{"compound": "Pd8In2S", "space_group": "P4/mmm", "method": "DFT (r2SCAN)", "temperature coefficient of resistance (TCR) at room temperature [% per K]": 0.36, "resistivity ρ at T = 77 K [μΩ·cm]": 4.6, "ρ_wire (8 nm, 300 K, best of three axes) [μΩ·cm]": 55, "current-weighted electron mean free path at room temperature [nm]": 12, "Drude lifetime τD at room temperature [fs]": 20, "electronic thermal conductivity κe at room temperature estimated using the Wiedemann-Franz law [W/(m·K)]": 27}
{"compound": "Im-3m Na(110) on P212121 BaSiO3(001)", "method": "r²SCAN+rVV10", "remark": "this method failed a lab check: work of separation", "ideal work of separation [J m-2]": 0.398}
{"compound": "Zn2SnS4", "space_group": "I-4", "method": "DFT (r2SCAN)", "E_f [eV/atom]": -0.7}
{"compound": "Tl2MnGeF6", "space_group": "Fm-3m", "method": "r²SCAN+U shifted to the HSE06 gap", "threshold energy for direct absorption of 10 per micrometer [eV]": 4.82, "α at 589 nm (direct transitions only) [per μm]": 0.00, "η_max of an ideal 0.5 μm thick solar cell (direct transitions only) [%]": 0.8}
{"compound": "La2MnRh3Ge4", "space_group": "P-4m2, no. 115", "method": "DFT (r2SCAN)", "ωp [eV]": 2.84, "r.m.s. Fermi speed [×10⁵ m/s]": 3.13, "ρ0λ product [×10⁻¹⁶ Ω m²]": 21.7, "minimum plasma frequency [eV]": 1.39, "max. plasma freq. [eV]": 3.34, "resistivity × MFP along the best axis [×10⁻¹⁶ Ω m²]": 16.3}
{"compound": "Tl2VIBr5", "space_group": "Imm2, no. 44", "method": "r²SCAN+U+rVV10", "electron effective mass [m₀]": 1.80}
{"compound": "YScTe2", "space_group": "R-3m, no. 166", "method": "r²SCAN+rVV10", "cell volume per atom [A^3/atom]": 27}
{"compound": "InGa5P6", "space_group": "P3m1, no. 156", "method": "DFT (LDA)", "theoretical VBM–CBM gap [eV]": 0.8}